Crystal  Symmetry  Theory  Conventional cell volume [Å³]  Number of formula units Z
θ-Al$_2$O$_3$  C2/m, #12  DFT-PBE  192.1  4